DFT results

crystal; space group; functional; result
trigonal Na2CuFe2O6; #149; r²SCAN; "unit cell volume 121.7 Å³; number of atoms in the cell 11"
orthorhombic YNbO4 (yttrium orthoniobate); #65; MACE-MPA-0 (machine-learned potential); cell volume V (Z = 2) 165.2 Å³
SnSi3C4; P3m1; PBEsol; "unit-cell volume 93.57 Å³; number of formula units Z 1"
triclinic Ga5Al5BiSb7As2; #1; r²SCAN; "volume of the conventional unit cell (Z = 1) 560.6 Å³; volume per atom 28.03 Å³"
orthorhombic Ti3WO8; #71; HSE06; volume of the unit cell (24 atoms) 253.9 Å³
CsPb2F5; I4/mmm; PBEsol; "cell volume 309.8 Å³; number of atoms in the cell 16; volume per atom 19.37 Å³"
monoclinic Mg6Cd2Zn4Te3S9; #6; PET-OMat-S (machine-learned potential); cell volume (24 atoms) 601.2 Å³
UNI; P4/nmm; PBE; "cell volume V 159.0 Å³; number of formula units Z 2; volume per atom 26.50 Å³"